Computed values

Formula & Symmetry & System & Method & Result \\
\hline
cubic GeTe & - & - & rev-vdW-DF2 & median of the optical transition energies 1.253 eV \\
ZnPbMg$_2$Te$_4$ & #6 & - & PBEsol & median of the optical transition energies 3.725 eV \\
CdZnNaKSbAs & #156 & - & PBEsol & median of the optical transition energies 2.541 eV \\
Fe$_2$Si$_8$As$_3$P$_5$ & #1 & - & PBEsol+U & median of the optical transition energies 3.726 eV \\
ZrAg$_2$Rb$_2$Se$_4$ & #21 & pressurized to 2 GPa & TASK & median of the optical transition energies 6.579 eV \\
AlAs & #136 & - & HSE06+BSE & median of the optical transition energies 4.251 eV \\
BaCaAl4Se4Te4 & C222 & - & r²SCAN & median of the optical transition energies 5.516 eV \\
Pb3SnSeSTe2 & Pm & 2 + 2 superlattice & PBEsol & median of the optical transition energies 2.022 eV \\
InBi$_2$O$_4$F & #12 & - & r²SCAN & median of the optical transition energies 6.764 eV \\
tetradymite-type Bi$_2$Se$_2$Te & - & - & LDA & median of the optical transition energies 2.135 eV \\
body-centered cubic Ag$_3$PO$_4$ & - & under biaxial strain of +2.25% in the (001) plane, other dimensions fixed & PBEsol & median of the optical transition energies 6.211 eV; strain energy 7.079 meV/atom; average in-plane stress (tensile positive) 3.966 GPa \\
Al$_2$In$_3$Sb$_3$As$_2$ & #8 & - & PBEsol & median of the optical transition energies 3.120 eV \\
VSe2H & R3m & - & vdW-DF2 & median of the optical transition energies 2.812 eV \\